First-principles data

[r2SCAN+rVV10] Sr3Se2S (Immm), (103) surface, ending in Sr3Se2S over Sr3Se2S: outer atoms move out from slab middle (Sr) = -0.07 Å, outer atoms move out from slab middle (Se) = 0.05 Å, outer atoms move out from slab middle (S) = -0.05 Å